ZnMnF5 (zinc manganese fluoride) (space group P-1) by r2SCAN => density 4.14 g/cm³, energy above competing phases 69 meV/atom, cohesive energy 3.97 eV/atom
layered LiRhO2 (space group R-3m), uniaxially strained by +0.8% along [11-20] by PBE => calculated band gap 1.4 eV